1. ordered Hf0.5Zr0.5O2 (Pc, monoclinic), Al at the Zr position paired with Al at the Zr position, an ordered alloy: hybrid DFT (HSE06) (remark: the host may rearrange around Al_Zr–Al_Zr(0); shallow levels aren't counted) highest stable charge 0 e
2. YPd2Al (P63/mmc), +2.25% shear strain between [11-20] and [1-100]: PET-OMAD-S (machine-learned potential) energy relative to the unstrained cell 1.103 meV/atom, shear stress 0.862 GPa
3. ZnSc3N2 (P63/mmc, hexagonal): DFT (r2SCAN) plasma frequency 3.00 eV, rms Fermi velocity 3.10 ×10⁵ m/s, resistivity times mean free path 20.1 ×10⁻¹⁶ Ω m², lowest plasma frequency 1.41 eV, highest plasma frequency 3.54 eV, resistivity times mean free path along best axis 15.0 ×10⁻¹⁶ Ω m²
4. In4GeSb2Te (I-42m, tetragonal): DFT (r2SCAN) density 5.51 g/cm³, cohesive energy 2.85 eV/atom
5. RbZnMoF6 (Imma, orthorhombic): r2SCAN+U site moments (Mo) 1.74 μB
6. TaRu3 (I4/mmm): DFT (r2SCAN) volume 14.6 Å³/atom
7. CaMg4Pd5 (P4/mmm): DFT (r2SCAN) field gradient Vzz (Ca) -3.83 ×10²¹ V/m², field gradient's asymmetry (Ca) 0.00, quadrupole coupling size (Ca) 3.78 MHz, highest NQR line (Ca) 0.810 MHz
8. Cs2PS4 (P21/m, monoclinic): r2SCAN+rVV10 mean Bader basin volume (Cs) 38.5 Å³, mean Bader basin volume (P) 10.2 Å³, mean Bader basin volume (S) 34.1 Å³
9. C8H16FeN4Na2O4S2 (P21/c, monoclinic), (100) surface plane, H0.5O0.5 (out of HON) termination above 0.5 H (out of 2 H), half a plane of Na, 1.5 H (out of 2 H), H0.5O0.5N (out of HON) and H, from the bulk band edges: hybrid DFT (HSE06) surface ionization energy 6.12 eV
10. Ru2HfIn (P4/mmm, tetragonal): DFT (r2SCAN) mean Bader charge (Ru) -1.05 e, mean Bader charge (Hf) 1.63 e, mean Bader charge (In) 0.47 e
11. NASICON-type NaHf2(AsO4)3: DFT (r2SCAN) quadrupole coupling size (Hf) 164 MHz, highest NQR line (Hf) 35.2 MHz, field gradient Vzz (As) 1.87 ×10²¹ V/m², field gradient's asymmetry (As) 0.06, quadrupole coupling size (As) 14.1 MHz, highest NQR line (As) 7.03 MHz
12. Hf4AuInN2 (P-6m2, hexagonal): DFT (r2SCAN) states at Fermi level with spin-orbit coupling 0.32 per eV per atom